Calculated properties

Compound & Symmetry & System & Theory & Result \\
\hline
thallium dilead pentabromide & I4/mcm & - & r2SCAN+rVV10 & effective mass of conduction electrons within the a–b plane 0.50 m₀; effective mass of electrons along the crystallographic c axis 4.5 m₀ \\
Y2O(CN2)2 & C2/c & at 600 K & r2SCAN & median phonon mean free path for heat conduction 12 nm; median heat-carrier speed 3.4 km s⁻¹; median heat-carrier lifetime 3.1 ps \\